RaHgTeS (space group P63mc) / vdW-DF-cx / ρ_calc 6.76 g/cc / energy above the lowest-energy combination of other phases 133 meV/atom